Computed values

## Ge1 La8 S3 Te4 (R-3m)
r2SCAN+rVV10 results
mean Bader charge on lanthanum atoms: 1.53 e
mean Bader charge on germanium atoms: -1.98 e
mean Bader charge on tellurium atoms: -1.36 e
mean Bader charge on sulfur atoms: -1.60 e

## Ba1 Cd1 Cu4 O6 (Pmm2)
SevenNet-0 (machine-learned potential) results
Voigt–Reuss–Hill shear modulus: 29.14 GPa
Hill Young's modulus EH: 76.72 GPa
polycrystalline Poisson's ratio ν (Hill average): 0.316
vL (polycrystal): 4.276 km s⁻¹
transverse acoustic velocity vT in polycrystalline form: 2.216 km s⁻¹
Debye temperature from elastic constants: 306.5 K

## zinc dichromate (ZnCr2O7) (P21)
r2SCAN meta-GGA results
Vzz at the Zn nucleus: -3.40 ×10²¹ V/m²
EFG asymmetry parameter η at the Zn site: 0.55
magnitude of CQ(Zn): 10.0 MHz
highest ν_NQR(Zn): 2.85 MHz

## B1 Cs1 O11 S3 (P21/c)
r2SCAN meta-GGA results
mean Bader charge on cesium atoms: 0.95 e
mean Bader charge on boron atoms: 2.46 e
mean Bader charge on sulfur atoms: 3.99 e
mean Bader charge on oxygen atoms: -1.40 e